We ran r²SCAN+D3(BJ) on WRu3Si4 (R3, No. 146) and found that its conventional cell volume (hexagonal axes) is 315.4 Å³, its number of formula units Z is 3 and its volume per atom is 13.14 Å³.

When InYAuAg (F-43m, No. 216) is calculated with DFT (LDA), the conventional cell volume (16 atoms) is 313.9 Å³.

When LiCrHfS4 (Imma) is calculated with DFT-r2SCAN, the conventional cell volume (Z = 4) is 547.7 Å³.

We ran PET-MAD-S 1.6 (machine-learned potential) on Nb6Cd3Ag (Amm2) and found that its conventional cell volume (Z = 2) is 374.8 Å³ and its volume per atom is 18.74 Å³.

We ran DFT-PBEsol on ordered Ta0.5Nb0.5Co2 (F-43m, No. 216) and found that its conventional cell volume (24 atoms) is 292.4 Å³ and its volume per atom is 12.18 Å³.

When Sr2Ag3 (Cmcm, No. 63) is calculated with DFT-r2SCAN, the conventional cell volume (Z = 4) is 577.2 Å³.

When Ga6P5As (Pmm2, No. 25) is calculated with GFN1-xTB (tight binding), the conventional cell volume (12 atoms) is 272.9 Å³.

We ran SevenNet-l3i5 (machine-learned potential) on Cu2TlAlSe3S (P1, No. 1) and found that its conventional cell volume (Z = 1) is 186.4 Å³.

When ScCuSnS3 (Cmc21) is calculated with DFT-PBEsol, the conventional cell volume (24 atoms) is 460.1 Å³.

When ZnSeO4 (P2/c, No. 13) is calculated with DFT-PBE, the conventional cell volume (Z = 2) is 127.1 Å³.

When B6N5P (P-6m2, No. 187) is calculated with GFN1-xTB (tight binding), the conventional cell volume is 121.4 Å³ and the number of formula units Z is 1.

We ran DFT-r2SCAN on HfRh4Zn2 (Cmmm) and found that its conventional cell volume is 403.8 Å³ and its number of atoms in the cell is 28.

We ran DFT-PBEsol on pyrite-type CdO2 and found that its conventional cell volume (12 atoms) is 150.1 Å³.

When La3MnCo8 (R3m) is calculated with DFT-r2SCAN, the conventional cell volume (hexagonal axes) is 571.3 Å³ and the number of formula units Z is 3.

We ran Stillinger-Weber (force field) on CdHgSTe (Cm, No. 8) and found that its conventional cell volume is 465.2 Å³ and its number of formula units Z is 4.

We ran rVV10 on ReSn2S2Se4 (P3m1, No. 156) and found that its conventional cell volume is 218.3 Å³ and its number of formula units Z is 1.

When SrTi2RuSb (P4/nmm, No. 129) is calculated with DFT-r2SCAN, the conventional cell volume is 224.2 Å³ and the number of atoms in the cell is 10.

We ran PET-MAD-S 1.6 (machine-learned potential) on MgCu2SiSe4 (Pmn2_1, No. 31) and found that its conventional cell volume (16 atoms) is 352.1 Å³.

We ran DFT-r2SCAN on Na2CdO2 (Pnma, No. 62) and found that its conventional cell volume is 288.8 Å³ and its number of formula units Z is 4.

We ran DFT-r2SCAN on NbSn2 (Fddd, No. 70) and found that its conventional cell volume is 1081 Å³, its number of atoms in the cell is 48 and its volume per atom is 22.53 Å³.

We ran DFT-r2SCAN on Zr4Cu3 (I4/mmm, No. 139) and found that its conventional cell volume is 255.1 Å³, its number of atoms in the cell is 14 and its volume per atom is 18.22 Å³.

We ran DFT-PBEsol on SrCuBiSe3 (P2_1/m, No. 11) and found that its conventional cell volume is 307.8 Å³ and its number of formula units Z is 2.

We ran PET-OMat-S (machine-learned potential) on Fe3Co2Ni3 (Pm) and found that its conventional cell volume is 85.03 Å³ and its number of formula units Z is 1.

When PbAgAsS4 (I-4, No. 82) is calculated with DFT-PBEsol (remark: doubtful: two programs disagree under PBEsol), the conventional cell volume (14 atoms) is 387.6 Å³.

When ZrTi3Ni4In2Sb2 (C2, No. 5) is calculated with DFT-PBEsol, the conventional cell volume (24 atoms) is 415.3 Å³.

When SrCoHgGa2 (P4/mmm) is calculated with DFT (LDA), the conventional cell volume (Z = 1) is 101.3 Å³.

We ran DFT-r2SCAN on FeO2 (P4_2/mnm, No. 136) and found that its conventional cell volume is 59.10 Å³ and its number of formula units Z is 2.

We ran DFT-r2SCAN on Ni3Fe2Co (P1, No. 1) and found that its conventional cell volume is 66.25 Å³, its number of formula units Z is 1 and its volume per atom is 11.04 Å³.

When α-Zn2V2O7 (C2/c) is calculated with DFT-r2SCAN, the conventional cell volume is 579.5 Å³, the number of formula units Z is 4 and the volume per atom is 13.17 Å³.

When ZnTiN2 (R-3m, No. 166) is calculated with DFT-r2SCAN, the conventional cell volume (hexagonal axes, 12 atoms) is 117.6 Å³.

When β-Co is calculated with AM05, the conventional cell volume (4 atoms) is 41.20 Å³.

We ran DFT-PBEsol on PbYAgS2Se (Cmcm) and found that its conventional cell volume is 553.0 Å³ and its number of atoms in the cell is 24.